DFT results

[r²SCAN+rVV10] Ca3MgBr6Cl2 (C2/m): energy separation ΔE to the next valence band = 0.03 eV
[r2SCAN] Pt6Co2V (Fmmm, orthorhombic) (remark: metallic, and in good metals electrons carry most of the heat): Pugh's ratio B/G = 2.38, longitudinal acoustic velocity = 4.63 km s⁻¹, S-wave velocity VS = 2.41 km s⁻¹, mean sound velocity vm = 2.69 km s⁻¹, Debye temperature = 331 K, κph,min = 0.90 W m-1 K-1
[r2SCAN] beta-silicon nitride (P63/m, hexagonal), O_N-Si_N pair (remark: some electrons of O_N–Si_N(-4) may be the host's own; O_N–Si_N(-4) may not be converged): ε(4−/2−) − Ev = 4.66 eV
[PBEsol] KBa2SbO (P4/mmm) (remark: doubtful: the gap is so narrow that the bands may be inverted): conduction-band effective mass = 0.08 m₀
[r2SCAN] VMo3Ga2C2 (P3m1): ⟨V_Bader⟩(V) = 9.5 Å^3, ⟨V_Bader⟩(Mo) = 13.7 Å^3, ⟨V_Bader⟩(Ga) = 16.6 Å^3, ⟨V_Bader⟩(C) = 9.5 Å^3
[r²SCAN+rVV10] amorphous LaAlOx (La:Al = 56:44) (remark: a learned potential made the glass): glass-limit thermal conductivity at 300 K from Cahill's formula = 0.84 W m-1 K-1, Cahill–Pohl κ_min in the high-temperature limit = 0.93 W m-1 K-1, longitudinal wave velocity = 4.98 km s⁻¹, S-wave velocity = 2.52 km s⁻¹
[r2SCAN] Mn2CuGeS4 (I-42m, tetragonal), for T = 300 K: third- to second-order force ratio F3/F2 in percent at classical thermal displacements = 25, percentage of the inverse lifetime of heat-carrying phonons due to four-phonon collisions = 12, Wigner coherence term as a percentage of total κL = 9
[r2SCAN] orthorhombic TiY2O5 (Pnma, orthorhombic), (210) surface plane, top layer 4 O, then O, from the bulk band edges: surface ionization potential (IP) = 6.6 eV